SG4 run on Hf3TaN (Pm-3m) (remark: without LO-TO splitting) finished: highest-frequency Γ mode without LO–TO splitting = 547 cm⁻¹